Mn3FeCr8O16 [Cm] | r²SCAN+U | elastic constant (C44): 60.8 GPa | elastic constant (C55): 64.7 GPa | elastic constant (C66): 76.3 GPa | elastic constant (C15): 17.9 GPa | elastic constant (C25): -20.4 GPa | elastic constant (C35): -1.2 GPa
orthorhombic Zr₂Al₃ [No. 43] | DFT (r2SCAN) | elastic constant (C11): 246 GPa | elastic constant (C12): 55.2 GPa | elastic constant (C13): 49.3 GPa | elastic constant (C22): 211 GPa | elastic constant (C23): 75.6 GPa | elastic constant (C33): 220 GPa
AlB2-type ThAl₂ | DFT (r2SCAN) | elastic constant (C11): 192 GPa | elastic constant (C12): 49.1 GPa | elastic constant (C13): 61.8 GPa | elastic constant (C33): 112 GPa | elastic constant (C44): 79.4 GPa
Sr2Ni2Ge2N [C2/m] | DFT (r2SCAN) | elastic constant (C44): 29.0 GPa | elastic constant (C55): 30.1 GPa | elastic constant (C66): 35.1 GPa | elastic constant (C15): -11.2 GPa | elastic constant (C25): 11.3 GPa | elastic constant (C35): -10.3 GPa
Y2MoCoSi2C [Cm] | DFT (r2SCAN) | elastic constant (C44): 100 GPa | elastic constant (C55): 67.1 GPa | elastic constant (C66): 68.9 GPa | elastic constant (C15): 14.6 GPa | elastic constant (C25): 1.5 GPa | elastic constant (C35): -18.1 GPa
PdCrSnO6 [P42nm] | r²SCAN and PBEsol+U | elastic constant (C11): 274 GPa | elastic constant (C12): 212 GPa | elastic constant (C13): 165 GPa | elastic constant (C33): 461 GPa | elastic constant (C44): 89.5 GPa | elastic constant (C66): 213 GPa
triclinic C₁₂H₈Cl₂CoN₄S₂ [No. 2] | r²SCAN+rVV10 | elastic constant (C24): -1.6 GPa | elastic constant (C25): -1.9 GPa | elastic constant (C26): -7.0 GPa | elastic constant (C34): 5.8 GPa | elastic constant (C35): 4.3 GPa | elastic constant (C36): 1.1 GPa
hexagonal YPd₃ [No. 194] | DFT (r2SCAN) | elastic constant (C11): 201 GPa | elastic constant (C12): 99.2 GPa | elastic constant (C13): 99.8 GPa | elastic constant (C33): 219 GPa | elastic constant (C44): 38.9 GPa